Computed values

compound & space group & theory & result \\
\hline
D03 Mg$_3$Pr & - & r2SCAN meta-GGA & cell volume V (16 atoms) 410.7 Å³ \\
antiperovskite lithium oxide bromide & Pm-3m, No. 221 & DFT (PBEsol) & cell volume V 61.06 Å³; number of atoms in the cell 5; volume per atom 12.21 Å³ \\
TmTlTe$_2$ & R-3m, No. 166 & r2SCAN meta-GGA & cell volume V (hexagonal axes, Z = 3) 409.1 Å³ \\
Hf$_4$C & Pm-3m, No. 221 & DFT-LDA & cell volume V 89.51 Å³; number of atoms in the cell 5; volume per atom 17.90 Å³ \\
Li$_2$C$_3$Se & P-3m1, No. 164 & r2SCAN meta-GGA & cell volume V (Z = 2) 177.0 Å³ \\
Zn$_2$MoZr$_3$ & Cmmm, No. 65 & DFT (PBEsol) & cell volume V 215.6 Å³; number of atoms in the cell 12 \\
PdHf$_4$C$_3$ & R-3m, No. 166 & r2SCAN meta-GGA & cell volume V (hexagonal axes, Z = 3) 338.6 Å³ \\
AcLi$_2$BS$_4$ & I-42m, No. 121 & r²SCAN+D3(BJ)-ATM & cell volume V 299.8 Å³; number of formula units Z 2 \\
Au6ZnAl & I4/mmm & r2SCAN meta-GGA & cell volume V 266.2 Å³; number of formula units Z 2 \\
ScAu4 & I4/m & MACE-MPA-0 (machine-learned potential) & cell volume V 182.3 Å³; number of formula units Z 2 \\
Al$_4$CuIr & Cmmm, No. 65 & DFT (PBEsol) & cell volume V 198.6 Å³; number of atoms in the cell 12 \\
Ga$_2$CoSe$_4$ & I-42m, No. 121 & DFT (PBEsol) & cell volume V 319.1 Å³; number of formula units Z 2 \\
SrMgGa4 & P-6m2 & vdW-DF-cx & cell volume V 127.5 Å³; number of formula units Z 1 \\
NbS$_2$ (niobium disulphide) & Cm, No. 8 & rVV10 & cell volume V (6 atoms) 120.1 Å³; volume per atom 20.02 Å³ \\
C11H14N2O4 & P-1 & r²SCAN+rVV10 & cell volume V (62 atoms) 540.0 Å³; volume per atom 8.710 Å³ \\
AgNa$_5$Br$_6$ & C2/m, No. 12 & r²SCAN+rVV10 & cell volume V (24 atoms) 606.0 Å³ \\
Ga$_2$Al$_2$PAs$_2$Sb & Cm, No. 8 & DFT (PBEsol) & cell volume V 376.7 Å³; number of formula units Z 2; volume per atom 23.55 Å³ \\
Ag$_2$SbS$_3$ & Imm2, No. 44 & r²SCAN+rVV10 & cell volume V 274.7 Å³; number of atoms in the cell 12 \\
PbAlRh$_4$Zr$_2$ & R-3m, No. 166 & r2SCAN meta-GGA & cell volume V (hexagonal axes) 403.4 Å³; number of formula units Z 3 \\
Y2PtO2 & P-3m1 & r2SCAN meta-GGA & cell volume V (Z = 1) 85.05 Å³ \\
Zn$_5$Hg$_2$S$_6$Te & R3m, No. 160 & Stillinger-Weber (force field) & cell volume V (hexagonal axes, 42 atoms) 949.1 Å³ \\
NbZrSrBaO$_6$ & P-3, No. 147 & r2SCAN meta-GGA & cell volume V 588.8 Å³; number of formula units Z 4 \\
GaHg$_2$CuS$_4$ & I-4, No. 82 & r²SCANh & cell volume V (16 atoms) 350.1 Å³ \\
Al$_4$Ca$_3$Si$_6$ & P-3m1, No. 164 & r2SCAN meta-GGA & cell volume V (13 atoms) 273.5 Å³ \\